First-principles data

r²SCAN gives Fr3KF4 (Cmmm) an electron occupation of the 3p subshell per potassium atom of 6.0, an occupied K 3p band center relative to the valence band maximum of -10.90 eV, an electron occupation of the 2p subshell per fluorine atom of 5.8 and an occupied F 2p band center relative to the valence band maximum of -0.76 eV.
r²SCAN predicts that orthorhombic TaNbGe (Fmmm, #69) has a formation energy of -0.38 eV/atom.
HSE06 predicts that tetragonal Ag2Bi2O2SeS (P4mm, #99) has a computed band gap of 1.21 eV.
r2SCAN+rVV10 gives monoclinic Cs3Ce2AgS6 (C2/m, #12) a m*_DOS (electrons) of 22 m_e, an effective density of states for electrons at room temperature of 2.7e+21 per cm³, an energy of the next conduction band above the lowest one of 0.00 eV, a hole mass of 2.6 m_e, a hole DOS effective mass of 7.0 m_e and a valence-band effective DOS at room temperature of 4.7e+20 per cm³.
PBEsol+DMFT gives a neutral S vacancy in triclinic MnC2N2S2 (P-1, #2) (28-atom simulation cell) a largest screened d-shell local moment in the paramagnetic phase of 4.766 Bohr magnetons and a maximum instantaneous local moment of a d shell of 4.791 Bohr magnetons.
r²SCAN gives monoclinic Sr3Au2Sn7 (P2/m, #10) a Fermi-level DOS projected onto Sr 4d orbitals (per eV per Sr atom) of 0.27, a Fermi-level DOS projected onto Au 5d orbitals (per eV per Au atom) of 0.079, a Fermi-level DOS projected onto Sn 5s orbitals (per eV per Sn atom) of 0.059 and a Fermi-level DOS projected onto Sn 5p orbitals (per eV per Sn atom) of 0.32.
r²SCAN gives a (110) slab of rock-salt TmAs (Fm-3m, #225) (terminated by half a layer of TmAs, with TmAs beneath) an average surface stress (fxx + fyy)/2 (positive in tension) of 0.7 N/m.
r²SCAN gives tetragonal Sr2IrPt3In4 (P-4m2, #115) (remark: doubtful: the k-mesh, or the interpolation on it, may be too coarse) a cell parameter a of 4.543 angstrom, a c lattice constant of 11.13 angstrom, a shortest center-to-vertex distance in the Sr coordination polyhedron of 3.441 angstrom and a distance from Sr to its farthest first-shell neighbor of 3.707 angstrom.
r²SCAN gives tetragonal ordered SrRh2Sb0.5As1.5 (P-4m2, #115) an avg. Bader charge (Sr) of 1.40 e, an avg. Bader charge (Rh) of -0.52 e, an avg. Bader charge (Sb) of 0.26 e and an avg. Bader charge (As) of -0.32 e.
r2SCAN+rVV10 predicts that trigonal K3H2Cl (P-3m1, #164) has a mean K Bader volume of 23.3 Å3, a mean H Bader volume of 22.2 Å3 and a mean Cl Bader volume of 36.6 Å3.
r2SCANh gives AgMnFeO4 (P2/c) an atomic volume of 13.0 Å3/atom.
r2SCAN + SOC gives hole transport in cubic CsPbCl3 a maximum power factor divided by relaxation time at room temperature of 1.6 ×10¹⁰ W/(m K² s), a maximum power factor divided by relaxation time at 600 K of 4.4 ×10¹⁰ W/(m K² s) and a maximum power factor divided by relaxation time at 900 K of 9.3 ×10¹⁰ W/(m K² s).
LDA predicts that NaRhS2 (R-3m) (remark: without LO-TO splitting) has an ω_max(Γ) of 332 cm⁻¹.
PET-MAD-S 1.6 (machine-learned potential) gives trigonal RaSr2Cd6As6 (P-31m, #162) a formation energy of -0.74 eV/atom.
MACE-MPA-0 (machine-learned potential) predicts that monoclinic ZrSn2Te6 (C2/m, #12) (remark: doubtful: it includes the strain energy of another functional's geometry) has a formation energy of -0.37 eV/atom.
r2SCAN+U gives Ba4Mn3AmO12 (R-3m) an energy above hull (E_hull) of 0.0 meV atom⁻¹, a mass per unit volume of 6.86 g/cc and a DFT+SOC formation energy of -2.738 eV/atom.
r²SCAN gives orthorhombic Sc3P (Cmcm, #63) a MFA critical temperature Tc of 310 K, a paramagnetic Curie temperature θp of 181 K and a width of the magnon spectrum of 384 meV.
r2SCAN+rVV10 gives the (102) surface of MgCd2ZnTe4 (I-4) (ending in Te over MgCd2ZnTe3, from the bulk band edges) an E_vac − E_CBM of 3.91 eV.
r²SCAN gives hexagonal HfRh6SiP3 (P-6, #174) an electron occupation of the 5d subshell per hafnium atom of 2.9, a mean energy of the filled hafnium 5d states measured from the Fermi level of -3.60 eV, an electron occupation of the 4d subshell per rhodium atom of 8.2, a mean energy of the filled rhodium 4d states measured from the Fermi level of -3.43 eV, an electron occupation of the 3p subshell per silicon atom of 2.7 and a mean energy of the filled silicon 3p states measured from the Fermi level of -4.86 eV.
r2SCAN with HSE06 band edges gives a Se vacancy in orthorhombic CaGa2Se4 (Fddd, #70) (32h site at (0.0, 0.25, 0.66)) (remark: further charges may be stable) a zero-phonon energy for hole capture at a centre of charge -1 of 2.28 eV, a Franck-Condon shift dFC for capture of a hole by a center of charge -1 of 0.51 eV, a mean phonon energy of the q → q + 1 hole-capture transition with q = -1 of 19 meV, a lower bound to the Huang-Rhys S factor for hole capture at a centre in charge state -1 of 27.0, a ΔEb (classical, nonradiative hole capture, q = -1) of 1.55 eV and a luminescence band maximum for radiative capture of a hole by the defect with charge -1 of 1.78 eV.
r²SCAN predicts that orthorhombic CaAgTl2Al (F222, #22) has a cell parameter a of 6.225 angstrom, a unit-cell parameter b of 6.279 angstrom, a c lattice constant of 12.69 angstrom, a mass per unit volume of 7.816 g/cc, an average nearest-neighbor distance of 2.930 angstrom and a mean separation ⟨d⟩ between silver and its 8 closest neighbors of 2.965 angstrom.
r²SCAN predicts that monoclinic Li3ScRh2O6 (C2/m, #12) has an elastic stiffness C11 of 196 GPa, an elastic stiffness C12 of 88.8 GPa, an elastic stiffness C13 of 90.1 GPa, an elastic stiffness C22 of 302 GPa, an elastic stiffness C23 of 54.6 GPa and an elastic stiffness C33 of 190 GPa.
MACE-MPA-0 (machine-learned potential) gives monoclinic MnCu2Zn6 (C2/m, #12) (remark: not the ground state) a formation energy of -0.03 eV/atom.
r²SCAN gives orthorhombic BaIn (Cmcm, #63) a reflectivity at 450 nm of 57 %, a reflectivity at 550 nm of 53 %, a reflectivity at 633 nm of 50 % and a reflectivity at 650 nm of 50 %.
HSE06 + SOC predicts that hole transport in triclinic CuGaCOCl4 (P-1, #2) (remark: The holes are so heavy that they may hop rather than move in bands, which the calculation assumes) has a Seebeck coefficient (1e+18 cm⁻³ doping, 900 K) of 829 μV/K, a Seebeck coefficient (1e+19 cm⁻³ doping, 900 K) of 630 μV/K, a Seebeck coefficient (1e+20 cm⁻³ doping, 900 K) of 432 μV/K and a Seebeck coefficient (1e+21 cm⁻³ doping, 900 K) of 232 μV/K.
HSE06 predicts that trigonal Rb3WCl2F6 (P-3m1, #164) has a maximum absolute site-projected moment within W spheres of 0.44 Bohr magnetons.
r2SCAN+rVV10 predicts that monoclinic P (P2/m, #10) has an avg. Bader charge (P) of 0.00 e.
r²SCAN predicts that trigonal NaInTiF6 (P312, #149) (remark: doubtful) has an electron band mass of 5.87 m_e.
r2SCAN+U+rVV10 gives triclinic Tl2FeSnCl6 (P-1, #2) a mean Tl Bader volume of 32.3 Å3, a mean Fe Bader volume of 10.8 Å3, a mean Sn Bader volume of 21.0 Å3 and a mean Cl Bader volume of 29.3 Å3.
PBEsol gives cristobalite-type PNO (I2_12_12_1, #24) (ε_biax = +1% in the (010) plane) an atomic volume of 12.9 Å3/atom.
r2SCAN+rVV10 gives RbN3(112) grown on FeSe2(010), coincidence cell 2 an interface separation energy of 0.720 J/m2, a minimum atom–atom distance between film and substrate of 1.98 angstrom and an interface dipole Δ of -1.75 eV.
r2SCAN, with independent particles gives orthorhombic CuCrTiSe4 (Imma, #74) an Im(ñ) of the film at 365 nm of 1.86 and a refractive index n of the film at 365 nm of 2.85.